[r2SCAN] Ag3AlO4 in P-43n: unit cell volume (Z = 2) = 205.4 Å³
[HSE06+D3] WMo2Se6 in P-6m2: unit-cell volume = 186.9 Å³, number of atoms in the cell = 9, volume per atom = 20.76 Å³